## monoclinic Nb₃Cu₂Al₄ (C2/m)
DFT (r2SCAN) results
average nearest-neighbor distance at the 14-coordinate Nb site: 2.877 Å

## tetragonal BeCdSi₂P₄ (I4̄), O-on-P substitution, optimal growth conditions for forming the defect
r2SCAN with HSE06 band edges results
remark: further charges may be stable
ΔEf(q = +1) with the Fermi energy at the VBM: 1.45 eV
ΔEf(q = 0) with the Fermi energy at the VBM: 2.66 eV
ΔEf(q = -1) with the Fermi energy at the VBM: 3.76 eV
ΔEf(q = -2) with the Fermi energy at the VBM: 6.39 eV

## orthorhombic PdSe₂, absolute temperature 600 K
r2SCAN+rVV10 results
a-axis lattice thermal conductivity: 5.1 W m-1 K-1
κ_lat (b axis): 6.4 W m-1 K-1
lattice thermal conductivity along the c axis: 0.54 W m-1 K-1

## NaSrCeF6 (P3)
r2SCAN+U results
number of 5d electrons per cerium atom in filled states: 0.9
centre of gravity of the occupied Ce 5d states with respect to the top of the valence band: -6.15 eV
number of 4f electrons per cerium atom in filled states: 1.2
centre of gravity of the occupied Ce 4f states with respect to the top of the valence band: -0.31 eV
number of 2p electrons per fluorine atom in filled states: 5.6
centre of gravity of the occupied F 2p states with respect to the top of the valence band: -5.31 eV